DFT results

Ca₃O₈Ta₂ [I4₁/a] (temperature: 300) was studied in DFT-r2SCAN, where its share of the heat-carrying phonons' scattering that is by four-phonon collisions at 300 K by the Boltzmann equation in r2SCAN equals 6.0 % and its free path beyond which half of the heat is carried at 300 K by the Boltzmann equation in r2SCAN equals 18.1 nm.
Within DFT-r2SCAN, Gd₂Si₂O₇ (gadolinium disilicate) [C2/m] (temperature: 300) is found to have a share of the heat-carrying phonons' scattering that is by four-phonon collisions at 300 K by the Boltzmann equation in r2SCAN of 15.4 % and a free path beyond which half of the heat is carried at 300 K by the Boltzmann equation in r2SCAN of 34.5 nm.